Task: estimate the DFT-r2SCAN result for Fe3Pd4 (C2/m, #12).
Answer: median-to-maximum ratio of the plasma frequencies along the three principal axes 0.90, solar absorptance α_s (flat surface) 33 %, T_vis (daylight, 10 nm thick film) 21 %, localized surface plasmon resonance quality factor −ε_1/ε_2 at 633 nm 0.36, 633 nm reflectivity 63 % and reflectance contrast between polarisations at 633 nm 5 points

Q: What does r²SCAN+rVV10 give for GdTmAg2Te4 (Cmm2, #35)?
A: The V/N is 29.1 Å³ per atom.

Q: What does DFT-r2SCAN give for Zr3BN (Cmcm, #63)?
A: The bulk modulus B_0 is 175 GPa.

Task: estimate the DFT-r2SCAN result for CsRbSn2O3 (C2, #5).
Answer: lowest ω_opt(Γ) (< 0 if imaginary) 61.48 cm⁻¹, one-third of the trace of the high-frequency dielectric tensor 4.180 and direction-averaged n(0) 2.044

Q: What does r²SCAN+rVV10 give for Au2PbP2 (Cmcm, #63)?
A: The shear modulus μ is 31 GPa and the E-modulus is 85 GPa.

Task: estimate the DFT-r2SCAN result for TaW3 (Immm, #71) (ε_biax = -1% in the (001) plane).
Answer: lowest ω_opt(Γ) (< 0 if imaginary) 146.0 cm⁻¹

Q: What does DFT-r2SCAN give for CrRh2Ir5 (I4/mmm, #139)?
A: The abs. cross section per particle volume (small sphere in water, 400–700 nm) is 7.2 μm²/μm³ and the abs. cross section per particle volume (small sphere in water, 700–1350 nm) is 2.2 μm²/μm³.

Q: What does DFT-r2SCAN give for Zr6In2Al (P-62m)?
A: The minimum zirconium–aluminum bond distance d_min is 2.79 Å and the minimum zirconium–indium bond distance d_min is 3.00 Å.

Task: estimate the r²SCAN with HSE06 band edges result for the a-HfO2/crystalline V interface (remark: a learned potential made the glass; doubtful).
Answer: φ_Bp 4.306 eV

Task: estimate the DFT-r2SCAN result for Pd5Cu2In (I4/mmm, #139).
Answer: average Bader volume per Pd atom 16.0 Å³, average Bader volume per Cu atom 11.7 Å³ and average Bader volume per In atom 14.2 Å³

Q: What does r²SCAN with spin–orbit coupling give for p-type carriers in ThCN (C2/m, #12)?
A: The Seebeck coefficient at 300 K and a carrier concentration of 1e+18 cm⁻³ is 624 uV/K, the Seebeck coefficient at 300 K and a carrier concentration of 1e+19 cm⁻³ is 426 uV/K, the Seebeck coefficient at 300 K and a carrier concentration of 1e+20 cm⁻³ is 228 uV/K and the Seebeck coefficient at 300 K and a carrier concentration of 1e+21 cm⁻³ is 54 uV/K.

Task: estimate the r²SCAN+rVV10 with HSE06 band edges result for Ga on the Ge site in Ge4SeS3 (P-1, #2) (2i site at (0.38, 0.25, 0.88), under the growth conditions most favorable for the defect).
Answer: E_form at the VBM (q = 0) 1.12 eV and E_form at the VBM (q = -1) 1.67 eV

Q: What does r²SCAN+rVV10 give for trigonal Si3N4(10-10) on a CdTe(110) substrate?
A: The work of separation is 0.80 J/m², the minimum interfacial distance is 2.18 Å and the interface dipole is -0.20 eV.

Q: What does r²SCAN+rVV10 give for C18H16CuNa2O16 (P-1)?
A: The theoretical band-gap energy is 1.76 eV.

Task: estimate the r²SCAN with HSE06 band edges result for La on the Sr site in Sr2CoTaO6 (Fm-3m, #225) (remark: further charges may be stable).
Answer: unpaired-electron count n_unp at a net charge of +1 0.00 and unpaired-electron count n_unp at a net charge of 0 1

Task: estimate the DFT-r2SCAN result for Cr5C2 (C2/c).
Answer: bulk modulus B_0 170 GPa

Q: What does PET-OMat-S (machine-learned potential) give for Mg7S3SeTe3 (R3m, #160)?
A: The bulk modulus B_0 is 42 GPa.

Task: estimate the DFT-r2SCAN result for EuCoOS (P63mc) (at 300 K).
Answer: median mean free path of heat-carrying phonons 43 nm, v_median of heat-carrying phonons 2.2 km s⁻¹ and thermal-conductivity-weighted median phonon lifetime 17 ps

Q: What does r²SCAN+rVV10 give for Tl3POS3 (P6_3, #173)?
A: The electron effective mass in the ab plane is 0.28 m_0 and the effective mass of electrons along the crystallographic c axis is 3.1 m_0.

Q: What does DFT-PBEsol give for Ta5C3P2 (R-3m, #166) ([0001] axis strained by +3%, remaining dimensions unchanged)?
A: The average DOS within approximately ±0.2 eV of the Fermi level is 0.274 states/eV per atom, the E_strain is 15.74 meV/atom and the uniaxial stress (+ tensile, − compressive) is 13.05 GPa.

Task: estimate the DFT-r2SCAN result for Ca3PdPt2 (Cmmm, #65).
Answer: bare Drude plasma energy 3.80 eV, smallest principal value of unscreened ħω_p 3.54 eV, lowest plasmon energy 10.30 eV, localized surface plasmon resonance quality factor −ε_1/ε_2 at 633 nm 1.1, percentage of solar radiation absorbed by an opaque slab 32 % and fraction of daylight transmitted by a 10-nm-thick film 38 %

Q: What does DFT-r2SCAN give for PrHgTl (P6_3/mmc, #194) (remark: 4f moments left out)?
A: The total magnetic moment per atom is 0.00 Bohr magnetons per atom.

Q: What does DFT-r2SCAN give for Cu2MnTi3Se8 (R-3m, #166)?
A: The DOS at E_F is 0.28 per eV per atom.

Task: estimate the r²SCAN+rVV10 result for PtCoO2(0001) on a MgO2H2(0001) substrate, lattice match 2 (remark: this method failed a lab check: work of separation).
Answer: work of separation 0.633 J/m²